monoclinic NOSc$_{2}$ (001) [C2/c] (6.7 Å thick) was studied in HISS, where its WF equals 1.9 eV. monoclinic Bi$_{2}$LaRh$_{2}$ (001) [P2$_{1}$/m] (terminated by half a plane of La over Bi) was studied in r2SCAN, where its WF equals 2.5 eV. rhombohedral Ba$_{6}$Ga$_{5}$O (10$\bar{1}$1) [R$\bar{3}$c] (terminated by Ba over Ba and O) was studied in r2SCAN, where its WF equals 2.5 eV. Within PBEsol, hexagonal AlCaCu$_{2}$ (10$\bar{1}$0) [P6$_{3}$/mmc] (3.6 Å thick) is found to have a WF of 3.1 eV. Within r2SCAN, the (101) surface of TaRhPt [Pnma] is found to have a WF of 4.3 eV. tetragonal Mg$_{2}$Rh$_{2}$Sr (100) [P4/mbm] (3.9 Å thick) was studied in optB88-vdW, where its WF equals 2.6 eV. orthorhombic PtY$_{3}$ (110) [Pnma] was studied in r2SCAN, where its WF equals 3.3 eV. Within r2SCAN, cubic InNY$_{3}$ (111) [Pm$\bar{3}$m] (terminated by half a plane of N over Y$_{3}$In) is found to have a WF of 3.9 eV.